DFT results

orthorhombic CaHoCuS$_{3}$ [#63] | r2SCAN | energy offset between the first and second valence bands 0.00 eV
orthorhombic LaMgCu$_{10}$ [#47] | r2SCAN | unscreened Drude ħω_p 4.69 eV | smallest principal Drude plasma energy ħω_p 3.99 eV | ħω of the lowest plasmon 8.43 eV | localised surface plasmon Q factor (−ε$_{1}$/ε$_{2}$) for 633 nm light 0.84 | total solar absorptance of an opaque surface 29 % | visible transmittance T$_{vis}$ at a film thickness of 10 nm 33 %
orthorhombic Rb$_{2}$NpO$_{3}$ [#36] | r2SCAN | magnetisation μ$_{0M}$ 0.27 T
RhIrZnAl [F-43m] | r2SCAN | second-order elastic constant C$_{11}$ 357 GPa | second-order elastic constant C$_{12}$ 161 GPa | second-order elastic constant C$_{44}$ 128 GPa
tetragonal Sr$_{2}$Rh$_{4}$IrSb$_{3}$ [#115] | r2SCAN | average volume per atom 21.1 Å³ per atom
triclinic C$_{20}$H$_{28}$CuN$_{10}$O$_{8}$ [#2] | r²SCAN+rVV10 | average Bader volume per Cu atom 9.9 Å3 | average Bader volume per C atom 9.0 Å3 | average Bader volume per O atom 15.2 Å3 | average Bader volume per N atom 10.5 Å3 | average Bader volume per H atom 6.0 Å3
LaVI5O16 [P21/c] | PBEsol | unit-cell parameter a 7.392 Å | lattice parameter b 18.001 Å | c-axis length 12.530 Å | unit cell parameter beta 124.26 °
amorphous Si$_{0.6}$Mg$_{0.4}$O$_{1.6}$ | HSE06 (remark: a learned potential made the glass) | calculated band gap including tail states 5.636 eV